When ZrCu₂Si (space group #194) is calculated with LDA, the DOS within ~0.2 eV of EF is 0.185 states/eV per atom.
When 4H hexagonal Ag (under biaxial strain of -2% in the (0001) plane) is calculated with r2SCAN, the DOS within ~0.2 eV of EF is 0.263 states/eV per atom, the ⟨vF⟩ is 14.39 10⁵ m/s and the average in-plane stress (tensile positive) is -4.024 GPa.
We ran HSE12s+SOC on Zr₃S₂Se₃Te (space group #156) and found that its DOS within ~0.2 eV of EF is 0.165 states/eV per atom.
We ran r²SCAN+SOC on LaPtGe₂As (space group #107) and found that its DOS within ~0.2 eV of EF is 0.297 states/eV per atom.
When Ba₂TcSe₄ (space group #139) (under biaxial strain of -1.2% in the (100) plane) is calculated with PBEsol, the DOS within ~0.2 eV of EF is 0.658 states/eV per atom, the strain energy is 2.480 meV atom⁻¹ and the average in-plane stress (tensile positive) is -1.145 GPa.
When Ag₂NiO₂ (space group #166) is calculated with r2SCAN, the DOS within ~0.2 eV of EF is 0.402 states/eV per atom, the spin polarisation of the electronic states near the Fermi level is 79.91 % and the maximum local spin moment is 1.018 μB.
We ran LDA on CuInSn₂O₆ (space group #146) and found that its DOS within ~0.2 eV of EF is 0.737 states/eV per atom.
We ran WC on BaSrIn₂ (space group #160) and found that its DOS within ~0.2 eV of EF is 0.439 states/eV per atom, its ⟨vF⟩ is 2.460 10⁵ m/s, its VRH shear modulus G is 11.86 GPa, its VRH-averaged elastic modulus E is 30.24 GPa, its stiffness matrix element C11 is 41.90 GPa and its stiffness matrix element C12 is 23.52 GPa.
When TaSi (space group #141) is calculated with WC, the DOS within ~0.2 eV of EF is 0.698 states/eV per atom and the ⟨vF⟩ is 4.738 10⁵ m/s.
When MnPd₅ (space group #65) is calculated with PBEsol+SOC, the DOS within ~0.2 eV of EF is 1.149 states/eV per atom, the maximum local spin moment is 3.885 μB and the maximum on-site orbital magnetic moment (absolute value) is 0.011 μB.
We ran r2SCAN on ScPtPd₂ (space group #123) (at p = 15 GPa) and found that its DOS within ~0.2 eV of EF is 0.644 states/eV per atom and its ⟨vF⟩ is 4.051 10⁵ m/s.
When Sc₃Se₂S (space group #71) is calculated with optB88-vdW, the DOS within ~0.2 eV of EF is 0.536 states/eV per atom.
We ran vdW-DF2 on Sc₂AuGa₃ (space group #156) and found that its DOS within ~0.2 eV of EF is 0.269 states/eV per atom.
When Ta3Nb2Au (space group P4/mmm) is calculated with r2SCAN, the DOS within ~0.2 eV of EF is 0.882 states/eV per atom, the Drude plasma energy ħω_p averaged over directions is 5.229 eV, the bare in-plane plasma frequency ωp,ab is 5.791 eV, the c-axis unscreened plasma energy is 3.865 eV, the directionally averaged resistivity–mean free path product is 9.102 10⁻¹⁶ Ω m² and the basal-plane resistivity scaling figure of merit (ρ0λ) is 7.644 10⁻¹⁶ Ω m².
We ran HISS on W₂V₂CN₃ (space group #65) (at the lattice parameters of Ti₂V₂CN₃) and found that its DOS within ~0.2 eV of EF is 0.442 states/eV per atom.
When IrPt₂ (space group #164) is calculated with PBEsol, the DOS within ~0.2 eV of EF is 1.501 states/eV per atom, the ⟨vF⟩ is 3.985 10⁵ m/s, the VRH shear modulus G is 115.9 GPa, the VRH-averaged elastic modulus E is 310.2 GPa, the stiffness matrix element C11 is 469.0 GPa and the stiffness matrix element C12 is 258.5 GPa.
When W₂Ru₂CN (space group #6) is calculated with vdW-DF2, the DOS within ~0.2 eV of EF is 0.528 states/eV per atom.
We ran r²SCAN+D3(BJ)-ATM on a (101̄0)-oriented surface of Y₃CuAl₅ (space group #189) (slab thickness = 18.1 Å) and found that its DOS within ~0.2 eV of EF is 0.387 states/eV per atom.
When Ca3ZnO (space group Pm-3m) (+2% biaxial strain in the (110) plane, other dimensions held) is calculated with LDA, the DOS within ~0.2 eV of EF is 0.718 states/eV per atom, the strain energy is 6.493 meV atom⁻¹ and the average in-plane stress (tensile positive) is 2.535 GPa.
We ran r2SCAN on Hf₂MoAu (space group #123) and found that its DOS within ~0.2 eV of EF is 0.725 states/eV per atom and its ⟨vF⟩ is 4.268 10⁵ m/s.
We ran r2SCAN on the (110) surface of WPt5Zn4 (space group P4/mmm) (5.9 Å film) and found that its DOS within ~0.2 eV of EF is 0.400 states/eV per atom.
When YSc₂InN (space group #123) (+1.5% uniaxial deformation along [110], cell otherwise fixed) is calculated with HSE12, the DOS within ~0.2 eV of EF is 0.382 states/eV per atom, the strain energy is 3.187 meV atom⁻¹ and the stress along the uniaxial loading direction (positive for tension) is 3.480 GPa.
When a slab model of the (0001) surface of MgFe₆Ge₄ (~13 Å thick, indexed on the ordered crystal's axes) is calculated with PBEsol, the DOS within ~0.2 eV of EF is 0.829 states/eV per atom, the spin polarisation of the electronic states near the Fermi level is -49.18 % and the maximum local spin moment is 1.934 μB.
We ran r²SCAN+rVV10 on a (100)-oriented surface of W₄Mn (space group #87) (slab thickness = 3.4 Å) and found that its DOS within ~0.2 eV of EF is 0.891 states/eV per atom, its spin polarisation of the electronic states near the Fermi level is -38.25 % and its maximum local spin moment is 3.677 μB.
We ran r2SCAN on HfPdCu₄ (space group #216) and found that its DOS within ~0.2 eV of EF is 0.450 states/eV per atom.
We ran HSE06+D3(BJ) on 1T-NbS₂ (-1.5% uniaxial strain parallel to [0001]) and found that its DOS within ~0.2 eV of EF is 0.464 states/eV per atom and its ⟨vF⟩ is 6.232 10⁵ m/s.
When NbPdGa (space group P63/mmc) is calculated with LDA+SOC, the DOS within ~0.2 eV of EF is 0.607 states/eV per atom.
When Hf₂TiNbN₄ (space group #10) is calculated with r2SCAN, the DOS within ~0.2 eV of EF is 0.382 states/eV per atom.
We ran HSE06 on NbZr₂C (space group #63) (under biaxial strain of +1% in the (010) plane) and found that its DOS within ~0.2 eV of EF is 0.693 states/eV per atom, its strain energy is 2.967 meV atom⁻¹ and its average in-plane stress (tensile positive) is 2.844 GPa.
We ran PBEsol on BaFe₂Sb₂ (space group #139) (remark: not the ground state) and found that its DOS within ~0.2 eV of EF is 1.223 states/eV per atom, its spin polarisation of the electronic states near the Fermi level is -48.96 % and its maximum local spin moment is 2.186 μB.
When MoRuAu (space group #107) is calculated with OFR2, the DOS within ~0.2 eV of EF is 0.888 states/eV per atom and the ⟨vF⟩ is 2.448 10⁵ m/s.
When Sc₂SbTe (space group #59) is calculated with LDA, the DOS within ~0.2 eV of EF is 0.525 states/eV per atom.